First-principles data

ThCr2Si2-type SrCo2Si2 (I4/mmm)
functional: r2SCAN
bulk modulus (300 K): 66 GPa
heat capacity at constant pressure (T = 300 K): 112.0 J/(mol K)
specific heat capacity at 300 K: 0.427 J/g·K
electronic heat capacity: 1.5 J/(mol K)